Computed values

PET-OMat-S (machine-learned potential) gives In2WO6 in C2/m a volume per atom of 13.1 A^3/atom.
r2SCAN meta-GGA predicts that WRhPt2 in I-4m2 has a ρλ figure of merit along the worst transport axis of 9.84 ×10⁻¹⁶ Ω m².
HSE06 with spin–orbit coupling predicts that the InP/InAlAs (43.75% In) interface, pseudomorphic on InP(110) has an E_c(In0.4375Al0.5625As) - E_c(InP) of 0.286 eV, an E_v(InP) - E_v(In0.4375Al0.5625As) of -0.173 eV, a calculated bandgap of InP of 1.384 eV and a calculated bandgap of In0.4375Al0.5625As of 1.497 eV.
HSE06 with spin–orbit coupling gives free carriers (electrons) in Cd2TeSe in R3m a Seebeck coefficient S at T = 300 K and doping concentration 1e+18 cm⁻³ of -212 μV K⁻¹ and a Seebeck coefficient S at T = 300 K and doping concentration 1e+19 cm⁻³ of -72 μV K⁻¹.
r2SCAN meta-GGA predicts that Pr4Pd10In21 in C2/m has a number of electrons in occupied 5p states per In atom of 2.0 and an occupied In 5p band center relative to the Fermi level of -3.18 eV.
r²SCAN with spin–orbit coupling gives SmCuSn in P63mc (remark: The undoped crystal's own electrons and holes change the coefficient by 10 μV/K or more up to 10²⁰ per cm³ at 300 K, up to 10²⁰ at 600 K and up to 10²¹ at 900 K, and the second set's often at heavier doping and lower temperature too. Those values, of which some even have their sign reversed, hang on the overlap, and on giving electrons and holes the same relaxation time. r2SCAN can close a real gap. In the DFT code and without spin-orbit coupling, HSE06 gives these bands no gap) an undoped Seebeck coefficient at 300 K in the density-of-states scattering model of 27 μV K⁻¹, an undoped Seebeck coefficient at 600 K in the density-of-states scattering model of 56 μV K⁻¹ and an undoped Seebeck coefficient at 900 K in the density-of-states scattering model of 49 μV K⁻¹.
r2SCAN meta-GGA predicts that Na3AuS2 in R-3c has a modulus of rigidity (G) of 15.3 GPa, a Young's modulus of 39.5 GPa, a Poisson's ratio ν of 0.29, a D_calc of 3.95 g/cm3, an incompressibility K of 29.9 GPa and a Ranganathan–Ostoja-Starzewski anisotropy index of 0.67.
r2SCAN meta-GGA predicts that La2Ag3ZnIn4 in P-4m2 has a D_calc of 7.74 g/cm3.